{"compound": "orthorhombic Ti2S", "space_group": "Pnnm, No. 58", "system": "T = 600 K", "method": "DFT (r2SCAN)", "median group velocity of heat-carrying phonons along the direction of lowest thermal conductivity [km/s]": 2.7, "median τph (heat carriers, lowest-κ direction) [ps]": 5.1}
{"compound": "cubic Ca4LiB3N6", "space_group": "Im-3m, No. 229", "system": "T = 300 K", "method": "DFT (r2SCAN)", "median group velocity vg of the heat carriers [km/s]": 3.8, "median lifetime of heat-carrying phonons [ps]": 2.6}
{"compound": "SbB3O6", "space_group": "C2", "system": "at 300 K", "method": "DFT (r2SCAN)", "median group velocity of heat-carrying phonons along the direction of lowest thermal conductivity [km/s]": 2.2}
{"compound": "trigonal Bi2CaO6", "space_group": "P-31m, No. 162", "system": "T = 300 K", "method": "DFT (r2SCAN)", "median speed of heat-carrying phonons along the highest-κ direction [km/s]": 2.1, "median lifetime of heat-carrying phonons along the direction of highest thermal conductivity [ps]": 14}
{"compound": "monoclinic W2InCuO8", "space_group": "C2/c, No. 15", "system": "T = 600 K", "method": "DFT (r2SCAN)", "median group velocity of heat-carrying phonons along the direction of lowest thermal conductivity [km/s]": 1.8, "median τph (heat carriers, lowest-κ direction) [ps]": 4.7}
{"compound": "monoclinic hafnium triselenide (HfSe3)", "space_group": "P21/m, No. 11", "system": "T = 600 K", "method": "r²SCAN+rVV10", "median group velocity of heat-carrying phonons along the direction of lowest thermal conductivity [km/s]": 1.3, "median τph (heat carriers, lowest-κ direction) [ps]": 31}
{"compound": "KAuSe2", "space_group": "P4/mbm", "system": "at 600 K", "method": "r²SCAN+rVV10", "median group velocity of heat-carrying phonons along the direction of lowest thermal conductivity [km/s]": 0.96, "median τph (heat carriers, lowest-κ direction) [ps]": 6.7}
{"compound": "tetragonal Al2CuAgS4", "space_group": "I-42m, No. 121", "system": "T = 600 K", "method": "DFT (r2SCAN)", "median group velocity of heat-carrying phonons along the direction of lowest thermal conductivity [km/s]": 1.7, "median τph (heat carriers, lowest-κ direction) [ps]": 15}
{"compound": "tetragonal Ba2OTe", "space_group": "P4/nmm, No. 129", "system": "T = 600 K", "method": "r²SCAN+rVV10", "median group velocity of heat-carrying phonons along the direction of lowest thermal conductivity [km/s]": 1.4, "median τph (heat carriers, lowest-κ direction) [ps]": 5.0}
{"compound": "orthorhombic disodium tellurate (Na2TeO4)", "space_group": "Pbcn, No. 60", "system": "T = 300 K", "method": "DFT (r2SCAN)", "median speed of heat-carrying phonons along the highest-κ direction [km/s]": 1.9, "median lifetime of heat-carrying phonons along the direction of highest thermal conductivity [ps]": 1.0}
{"compound": "orthorhombic vanadium(III) oxide chloride (VOCl)", "space_group": "Pmmn, No. 59", "system": "T = 300 K", "method": "r²SCAN+U+rVV10", "median group velocity of heat-carrying phonons along the direction of lowest thermal conductivity [km/s]": 1.5, "median τph (heat carriers, lowest-κ direction) [ps]": 51}
{"compound": "monoclinic AlKP4O12", "space_group": "C2/m, No. 12", "system": "T = 600 K", "method": "DFT (r2SCAN)", "median group velocity vg of the heat carriers [km/s]": 1.9}
{"compound": "Li2CdSiO4", "space_group": "Pmn21", "system": "at 300 K", "method": "DFT (r2SCAN)", "median speed of heat-carrying phonons along the highest-κ direction [km/s]": 2.6, "median lifetime of heat-carrying phonons along the direction of highest thermal conductivity [ps]": 19}
{"compound": "Tl2ZrS3", "space_group": "P21/m", "system": "at 300 K", "method": "r²SCAN+rVV10", "median speed of heat-carrying phonons along the highest-κ direction [km/s]": 1.5, "median lifetime of heat-carrying phonons along the direction of highest thermal conductivity [ps]": 2.1}
{"compound": "orthorhombic germanium oxide (GeO2)", "space_group": "Ama2, No. 40", "system": "T = 300 K", "method": "DFT (r2SCAN)", "median group velocity vg of the heat carriers [km/s]": 2.5}
{"compound": "BaYCuTe3", "space_group": "Cmcm", "system": "at 300 K", "method": "r²SCAN+rVV10", "median group velocity of heat-carrying phonons along the direction of lowest thermal conductivity [km/s]": 1.5, "median τph (heat carriers, lowest-κ direction) [ps]": 21}
{"compound": "monoclinic CdPb2O2Cl2", "space_group": "C2/m, No. 12", "system": "T = 300 K", "method": "r²SCAN+rVV10", "median group velocity of heat-carrying phonons along the direction of lowest thermal conductivity [km/s]": 1.1, "median τph (heat carriers, lowest-κ direction) [ps]": 27}
{"compound": "tetragonal Bi2ErO4Br", "space_group": "P4/mmm, No. 123", "system": "T = 300 K", "method": "DFT (r2SCAN)", "median group velocity of heat-carrying phonons along the direction of lowest thermal conductivity [km/s]": 1.2, "median τph (heat carriers, lowest-κ direction) [ps]": 38}
{"compound": "tetragonal AcLaO2Te", "space_group": "I4mm, No. 107", "system": "T = 600 K", "method": "DFT (r2SCAN)", "median group velocity of heat-carrying phonons along the direction of lowest thermal conductivity [km/s]": 1.6, "median τph (heat carriers, lowest-κ direction) [ps]": 12}
{"compound": "orthorhombic NbAgS3", "space_group": "Cmcm, No. 63", "system": "T = 300 K", "method": "DFT (r2SCAN)", "median group velocity of heat-carrying phonons along the direction of lowest thermal conductivity [km/s]": 1.6, "median τph (heat carriers, lowest-κ direction) [ps]": 8.8}
{"compound": "tetragonal vanadyl molybdate (VMoO5)", "space_group": "P4/n, No. 85", "system": "T = 300 K", "method": "r²SCAN+U+rVV10", "median speed of heat-carrying phonons along the highest-κ direction [km/s]": 2.3, "median lifetime of heat-carrying phonons along the direction of highest thermal conductivity [ps]": 10}
{"compound": "stillwellite-type BaBAsO5", "system": "T = 300 K", "method": "DFT (r2SCAN)", "median group velocity vg of the heat carriers [km/s]": 2.6}
{"compound": "monoclinic ScY2Na3Se6", "space_group": "C2/m, No. 12", "system": "T = 300 K", "method": "r²SCAN+rVV10", "median speed of heat-carrying phonons along the highest-κ direction [km/s]": 1.6, "median lifetime of heat-carrying phonons along the direction of highest thermal conductivity [ps]": 9.3}
{"compound": "Rb2SrP2O6", "space_group": "C2/m", "system": "at 300 K", "method": "DFT (r2SCAN)", "median group velocity vg of the heat carriers [km/s]": 2.2, "median lifetime of heat-carrying phonons [ps]": 2.7}